Simulation summary

KSn2I8 (#12)
functional: r2SCAN+rVV10
DOS(EF) (with SOC): 0.42 per eV per atom

paraelectric LN(01-18)
functional: r2SCAN+rVV10
remark: perhaps lowered by a distortion
surface energy per unit area: 1.13 J/m²

Ru2NiAl4 (#166)
functional: MACE-MPA-0 (machine-learned potential)
lowest zone-centre optic mode frequency (negative when imaginary): 98.72 cm-1

Hf2Pt2InSb (#122)
functional: DFT-r2SCAN
energy separation between the two highest valence bands: 0.00 eV

Dy5Au2Sb (I4/mcm)
functional: DFT-r2SCAN
reflectivity (450 nm): 40 %
reflectivity (550 nm): 46 %
reflectivity (633 nm): 52 %
reflectivity (650 nm): 54 %

C2HgN2 (#122), under +1.5% shear between [110] and [001]
functional: HSE06+BSE
binding energy of the first direct exciton: 1.585 eV
first bright exciton energy EX: 5.121 eV
refractive index at 589 nm including excitonic effects: 1.739
measured: unstrained C2HgN2 (I-42d): refractive index = 1.645 (at 589 nm, 298 K)

Sc2SnP (#63)
functional: DFT-r2SCAN
DOS(EF) (with SOC): 0.38 per eV per atom

PbFeO(BO3) (#62)
functional: DFT-HSE06
electronic dielectric constant: 4.45
refr. index: 2.11
linear birefringence: 0.188
sub-bandgap reflectance: 0.127
electronic polarizability volume: 11.3 Å³ per formula unit

TiCoCuZn (#216)
functional: r2SCAN + SOC
μ_orb of Co (spins ∥ c): 0.052 μB
local orbital moment on Co for spin quantisation along the a axis: 0.053 μB

ScPtPdIn (#216), (111) biaxial strain, ε = -3.6%
functional: r2SCAN+SOC
DOS near EF (about ±0.2 eV): 0.439 states/eV per atom
average Fermi velocity: 6.873 10⁵ m/s
elastic strain energy: 39.07 meV atom⁻¹
average in-plane stress (tensile positive): -10.18 GPa

C15H11ClO2 (#4)
functional: r2SCAN+rVV10
electron effective mass: 4.50 m_e

BaAg2GeS4 (I-42m)
functional: DFT-r2SCAN
formation enthalpy: -0.93 eV per atom

K2LiBP2O8 (P21/c)
functional: DFT-HSE06
computed direct band gap: 7.37 eV
computed band gap including spin-orbit coupling: 7.35 eV

Zr2Ni2AlBi (I-42d)
functional: HSE06 + SOC
intrinsic conductivity normalised by the relaxation time τ at 600 K: 0.019 ×10¹⁸ per Ω m s
intrinsic conductivity normalised by the relaxation time τ at 900 K: 0.32 ×10¹⁸ per Ω m s

W2FePt (#139)
functional: DFT-r2SCAN
spectral extent of optical hyperbolicity: 0.00 eV
avg. Im ε_inter for λ from 800 to 2500 nm: 55

Ba3MgAu (#12)
functional: DFT-r2SCAN
formation enthalpy: -0.31 eV per atom

Fe3Co3Si2 (#160)
functional: DFT-r2SCAN
atomic volume: 10.8 Å³ per atom

Fe7Pt (#123)
functional: DFT-PBEsol
atomic volume: 11.8 Å³ per atom

Ta4Ga2N (Pbam)
functional: DFT-r2SCAN
tantalum 5d occupation number per atom: 3.8
centroid of the occupied Ta 5d PDOS (EF = 0): -2.55 eV
gallium 4s occupation number per atom: 1.1
centroid of the occupied Ga 4s PDOS (EF = 0): -7.02 eV
gallium 4p occupation number per atom: 2.3
centroid of the occupied Ga 4p PDOS (EF = 0): -3.27 eV

γ-molybdenum monocarbide
functional: DFT-r2SCAN
formation enthalpy: -0.16 eV per atom
measured: formation enthalpy = -8.4 kJ/mol (simple hexagonal, 298 K)

CoFe2F8 (#121)
functional: r2SCAN+U
Bader volume averaged over Co sites: 9.5 Å³
Bader volume averaged over Fe sites: 7.2 Å³
Bader volume averaged over F sites: 12.2 Å³

1L-GaTe contacted by niobium carbide (100)
functional: r2SCAN+rVV10
unrelaxed work of separation W_sep: 0.491 J/m²
vertical separation dz at the interface: 3.24 angstrom
contact work function: 3.67 eV
change in vacuum level upon adsorption of the 2D material: 0.184 eV

InAl3P2Sb2 (R3m), +0.5% biaxial strain in the (0001) plane
functional: DFT-HSE06
atomic volume: 26.2 Å³ per atom

BaZnGaAl2 (#107)
functional: DFT-r2SCAN
product of resistivity and electron mean free path along the least favourable axis: 30.2 ×10⁻¹⁶ Ω m²

orthorhombic dicalcium silicide, silicon-site carbon (CSi), under the most favorable growth conditions for the defect
functional: r2SCAN with HSE06 band edges
formation energy (charge +2, Fermi level at VBM): 1.74 eV
formation energy (charge +1, Fermi level at VBM): 1.76 eV
formation energy (charge 0, Fermi level at VBM): 1.70 eV

MgTaN2 (Cmcm)
functional: DFT-r2SCAN
D_calc: 9.49 g/cc
energy above the convex hull of competing phases: 4 meV atom⁻¹
cohesive energy (E_coh): 6.17 eV per atom
electronic density of states at the Fermi level N(EF): 0.05 per eV per atom

Tl2MnBr3Cl (#71)
functional: r2SCAN+U+rVV10
ΔE_hull: 30 meV atom⁻¹
D_calc: 5.75 g/cc
E_form (SOC): -1.093 eV per atom

BaNi3V2O8(OH)2 (#166)
functional: r2SCAN+U
barium 5p occupation number per atom: 5.9
occupied Ba 5p band center relative to the valence band maximum: -11.46 eV
nickel 3d occupation number per atom: 8.2
occupied Ni 3d band center relative to the valence band maximum: -2.69 eV
vanadium 3d occupation number per atom: 2.9
occupied V 3d band center relative to the valence band maximum: -3.88 eV

YBiTe (#129)
functional: r2SCAN+rVV10
computed band gap: 0.00 eV

Ca2AuGa4Al3 (#115)
functional: DFT-r2SCAN
plasma frequency: 4.69 eV
root-mean-square Fermi velocity: 8.52 ×10⁵ m/s
ρλ: 20.2 ×10⁻¹⁶ Ω m²
minimum plasma frequency: 2.19 eV
max. plasma freq.: 5.53 eV
ρλ product along the best axis: 14.7 ×10⁻¹⁶ Ω m²

Fe5SiB2(112) (#140)
functional: DFT-r2SCAN
surface energy per unit area: 2.39 J/m²

ZrV2WN2 (#119)
functional: PET-MAD-S 1.6 (machine-learned potential)
K0: 250 GPa